Computed values

With r²SCAN, we obtain for RhAgSr2O5 (Cmcm, no. 63) a mean Ag Bader volume of 16.4 Å³, a mean Sr Bader volume of 15.1 Å³, a mean Rh Bader volume of 11.2 Å³ and a mean O Bader volume of 12.1 Å³.

Calculations on BaMgCoF6 (C2/c) with r2SCAN+U yield a volume of 15 Å3/atom.